First-principles data

Task: estimate the r2SCAN with HSE06 band edges result for interstitial Ca in Ca2ZnN2 [I4/mmm] (remark: further charges may be stable).
Answer: zero phonon line (electron capture at charge +2) 0.97 eV, relaxation energy (electron capture at charge +2) 0.37 eV, mean phonon energy (electron capture at charge +2) 39 meV, lower bound on the Huang Rhys factor (electron capture at charge +2) 9.7, classical barrier to nonradiative capture (electron capture at charge +2) 0.24 eV and emission peak if radiative (electron capture at charge +2) 0.60 eV

Task: estimate the r2SCAN with HSE06 band edges result for a zinc monovacancy in α-ZnP<sub>2</sub>O<sub>6</sub>.
Answer: zero phonon line (electron capture at charge -1) 4.51 eV, relaxation energy (electron capture at charge -1) 1.52 eV, mean phonon energy (electron capture at charge -1) 106 meV, lower bound on the Huang Rhys factor (electron capture at charge -1) 14.4, classical barrier to nonradiative capture (electron capture at charge -1) 1.46 eV and emission peak if radiative (electron capture at charge -1) 2.98 eV

Task: estimate the r2SCAN with HSE06 band edges result for vanadium incorporated on the lithium sublattice in Li<sub>7</sub>NbO<sub>6</sub> [R3] (at (0.01, 0.39, 0.46) on the 9b Wyckoff position) (remark: The perfect crystal gains by a distortion that a defect or a carrier set off in another calculation, so it is probably unstable at 0 K, and these numbers are for the undistorted form).
Answer: zero phonon line (electron capture at charge +3) 2.92 eV, relaxation energy (electron capture at charge +3) 1.35 eV, mean phonon energy (electron capture at charge +3) 65 meV and emission width at 300 K (electron capture at charge +3) 0.76 eV

Q: What does r2SCAN with HSE06 band edges give for an oxygen monovacancy in ZnZrNb<sub>2</sub>O<sub>8</sub> [P2] (2e Wyckoff site, (x, y, z) = (0.28, 0.8, 0.81)) (remark: further charges may be stable)?
A: The zero phonon line (hole capture at charge +1) is 3.59 eV, the relaxation energy (hole capture at charge +1) is 1.05 eV, the mean phonon energy (hole capture at charge +1) is 62 meV, the lower bound on the Huang Rhys factor (hole capture at charge +1) is 16.9, the classical barrier to nonradiative capture (hole capture at charge +1) is 1.53 eV and the emission peak if radiative (hole capture at charge +1) is 2.54 eV.

Q: What does r2SCAN with HSE06 band edges give for C on O's site in Mg3WO6 [R-3] (site 18f at 0.02 0.19 0.89) (remark: further charges may be stable)?
A: The zero phonon line (hole capture at charge +1) is 2.88 eV, the relaxation energy (hole capture at charge +1) is 1.25 eV, the mean phonon energy (hole capture at charge +1) is 91 meV, the lower bound on the Huang Rhys factor (hole capture at charge +1) is 13.7 and the emission peak if radiative (hole capture at charge +1) is 1.63 eV.

Task: estimate the r2SCAN with HSE06 band edges result for selenium on the gallium site in monoclinic Ga<sub>2</sub>Se<sub>3</sub> (Wyckoff site 4a, x = 0.03, y = 0.25, z = 0.5).
Answer: zero phonon line (electron capture at charge 0) 1.30 eV, relaxation energy (electron capture at charge 0) 0.43 eV, mean phonon energy (electron capture at charge 0) 22 meV, lower bound on the Huang Rhys factor (electron capture at charge 0) 19.6, classical barrier to nonradiative capture (electron capture at charge 0) 0.43 eV and emission peak if radiative (electron capture at charge 0) 0.86 eV

Q: What does r2SCAN with HSE06 band edges give for a native oxygen interstitial in tetragonal scheelite BiVO<sub>4</sub> (remark: further charges may be stable)?
A: The zero phonon line (hole capture at charge -1) is 1.99 eV and the relaxation energy (hole capture at charge -1) is 1.95 eV.

Task: estimate the r2SCAN with HSE06 band edges result for hydrogen at an interstitial site in Th<sub>2</sub>S<sub>5</sub> [Pbcn].
Answer: zero phonon line (hole capture at charge -1) 1.41 eV, relaxation energy (hole capture at charge -1) 1.13 eV, mean phonon energy (hole capture at charge -1) 22 meV, lower bound on the Huang Rhys factor (hole capture at charge -1) 52.3 and classical barrier to nonradiative capture (hole capture at charge -1) 0.02 eV

Task: estimate the r2SCAN with HSE06 band edges result for Ca on Zr's site in CaZr2TeO8 [Cmmm].
Answer: zero phonon line (electron capture at charge -1) 2.68 eV, relaxation energy (electron capture at charge -1) 1.54 eV, mean phonon energy (electron capture at charge -1) 56 meV, lower bound on the Huang Rhys factor (electron capture at charge -1) 27.4, classical barrier to nonradiative capture (electron capture at charge -1) 0.21 eV and emission peak if radiative (electron capture at charge -1) 1.14 eV

Q: What does r2SCAN with HSE06 band edges give for nitrogen incorporated on the oxygen sublattice in Sr<sub>3</sub>Ga<sub>2</sub>O<sub>6</sub> [I4/mmm] (8g site at (0, 0.5, 0.08))?
A: The zero phonon line (hole capture at charge -1) is 2.15 eV, the relaxation energy (hole capture at charge -1) is 0.94 eV, the mean phonon energy (hole capture at charge -1) is 50 meV, the lower bound on the Huang Rhys factor (hole capture at charge -1) is 19.0, the classical barrier to nonradiative capture (hole capture at charge -1) is 0.38 eV and the emission peak if radiative (hole capture at charge -1) is 1.20 eV.

Q: What does r2SCAN with HSE06 band edges give for Li on Mg's site in Ag2MgGeO4 [I-4] (remark: further charges may be stable)?
A: The zero phonon line (electron capture at charge 0) is 0.97 eV, the relaxation energy (electron capture at charge 0) is 0.66 eV, the mean phonon energy (electron capture at charge 0) is 57 meV and the classical barrier to nonradiative capture (electron capture at charge 0) is 0.03 eV.

Q: What does r2SCAN with HSE06 band edges give for titanium on the arsenic site in TiAs<sub>2</sub>O<sub>7</sub> [C2/c]?
A: The zero phonon line (electron capture at charge 0) is 3.49 eV, the relaxation energy (electron capture at charge 0) is 1.17 eV, the mean phonon energy (electron capture at charge 0) is 72 meV, the lower bound on the Huang Rhys factor (electron capture at charge 0) is 16.4, the classical barrier to nonradiative capture (electron capture at charge 0) is 1.15 eV and the emission peak if radiative (electron capture at charge 0) is 2.32 eV.

Task: estimate the r2SCAN with HSE06 band edges result for magnesium incorporated on the dysprosium sublattice in RbDyO<sub>2</sub> [R-3m].
Answer: zero phonon line (electron capture at charge 0) 3.89 eV, relaxation energy (electron capture at charge 0) 1.26 eV, mean phonon energy (electron capture at charge 0) 44 meV, lower bound on the Huang Rhys factor (electron capture at charge 0) 28.4, classical barrier to nonradiative capture (electron capture at charge 0) 1.38 eV and emission peak if radiative (electron capture at charge 0) 2.64 eV

Task: estimate the r2SCAN with HSE06 band edges result for chlorine incorporated on the oxygen sublattice in BaMo<sub>3</sub>O<sub>10</sub> [P2<sub>1</sub>/c] (4e Wyckoff site, (x, y, z) = (0.43, 0.64, 0.92)) (remark: further charges may be stable).
Answer: zero phonon line (hole capture at charge 0) 3.16 eV, relaxation energy (hole capture at charge 0) 0.87 eV, mean phonon energy (hole capture at charge 0) 71 meV, lower bound on the Huang Rhys factor (hole capture at charge 0) 12.2, classical barrier to nonradiative capture (hole capture at charge 0) 1.51 eV and emission peak if radiative (hole capture at charge 0) 2.29 eV

Q: What does r2SCAN with HSE06 band edges give for chlorine incorporated on the oxygen sublattice in Bi<sub>4</sub>Ta<sub>2</sub>O<sub>11</sub> [P-1] (Wyckoff site 2i, x = 0.09, y = 0.61, z = 0.12)?
A: The zero phonon line (hole capture at charge -1) is 2.83 eV, the relaxation energy (hole capture at charge -1) is 0.73 eV, the mean phonon energy (hole capture at charge -1) is 43 meV, the classical barrier to nonradiative capture (hole capture at charge -1) is 1.49 eV, the emission peak if radiative (hole capture at charge -1) is 2.09 eV and the emission width at 300 K (hole capture at charge -1) is 0.51 eV.

Task: estimate the r2SCAN with HSE06 band edges result for a gallium monovacancy in Ca<sub>5</sub>Ga<sub>6</sub>O<sub>14</sub> [Cmc2<sub>1</sub>] (at (0.24, 0.1, 0.27) on the 8b Wyckoff position).
Answer: zero phonon line (electron capture at charge -2) 2.49 eV, relaxation energy (electron capture at charge -2) 1.36 eV, mean phonon energy (electron capture at charge -2) 49 meV, lower bound on the Huang Rhys factor (electron capture at charge -2) 28.0, classical barrier to nonradiative capture (electron capture at charge -2) 0.23 eV and emission peak if radiative (electron capture at charge -2) 1.13 eV